In8P3As5 in R3m, neutral O_i center, 48-atom cell by mBEEF => calculated widest gap in the density of states around EF 0.375 eV, calculated gap between the highest occupied and lowest unoccupied levels 0.375 eV
Mn2GaC in R-3m by DFT (r2SCAN) => Mn–C nearest-neighbor distance 1.98 Å, Mn–Ga nearest-neighbor distance 2.67 Å
HfTiSbAs in P6_3mc by DFT (r2SCAN) => electronic DOS at the Fermi energy 0.32 per eV per atom
La3TiBi5 in P6_3/mcm by r²SCAN+rVV10 => magnitude of e²qQ/h at the Ti site 20.7 MHz, highest NQR transition frequency for Ti 4.44 MHz
P-6m2 TaN(11-20) on Pca21 HfO2(210) by r²SCAN+rVV10 (remark: this method failed a lab check: work of separation) => interfacial work of separation 2.23 J/m²
Sr2PdAl3 in P6_3/mmc by DFT (r2SCAN) => electric field gradient (EFG) Vzz at strontium nuclei 3.70 ×10²¹ V/m², Sr-site field-gradient asymmetry parameter 0.00, magnitude of e²qQ/h at the Sr site 27.3 MHz, highest NQR transition frequency for Sr 4.55 MHz, electric field gradient (EFG) Vzz at palladium nuclei -1.53 ×10²¹ V/m², Pd-site field-gradient asymmetry parameter 0.00
Ca3Pd12Ag in Pmmm by DFT (r2SCAN) => ρ 9.38 g/cc, cohesive energy of the solid 4.03 eV per atom, density of states at the Fermi level 0.887 per eV per atom
Sm2O3 in P-3m1 by DFT (r2SCAN) => phonon free energy Fph(50 K) 53 meV per atom, phonon free energy Fph(100 K) 51 meV per atom, phonon free energy Fph(200 K) 39 meV per atom, phonon free energy Fph(298 K) 18 meV per atom, phonon free energy Fph(600 K) -84 meV per atom, phonon free energy Fph(1000 K) -276 meV per atom
Cs2P2Se6 in Immm, at 300 K by r²SCAN+rVV10 => lattice contribution to the thermal conductivity 0.60 W m⁻¹ K⁻¹, phonon thermal conductivity of the isotopically pure crystal 0.60 W m⁻¹ K⁻¹, lattice thermal conductivity of a polycrystal with 100 nm grains 0.52 W m⁻¹ K⁻¹, phonon thermal diffusivity 0.50 mm²/s, CV/V 1.19 MJ/(m³ K), mode-heat-capacity-weighted average anharmonic linewidth as a percentage of frequency 4.2
FeZn8 in I4/mmm by DFT (r2SCAN) => electronic DOS at the Fermi energy 0.25 per eV per atom
SrCaB5O9Cl·H2O in P1 by DFT (r2SCAN) => constant-volume specific heat (Cv, 298 K) 0.722 J/g·K
Mg3Sn2ZnO6 in P4mm, at 1.5 GPa by MACE-MPA-0+D3(BJ) (machine-learned potential) => cell volume per atom 14.9 Å^3/atom